Simulation summary

VSi3C4 (space group P3m1)
functional: DFT-PBE
remark: another spin order may be lower
magnetic moment: 0.66 μB/formula unit